| compound | symmetry | system | theory | effective mass of electrons [m_e] |
|---|---|---|---|---|
| triclinic C₁₇H₁₄O₄ | No. 2 | - | r2SCAN+rVV10 | 2.60 |
| monoclinic PtSnSe₃ | No. 12 | shear strain of +3.6% between the [100] and [010] directions | r2SCAN+rVV10 | 0.33 |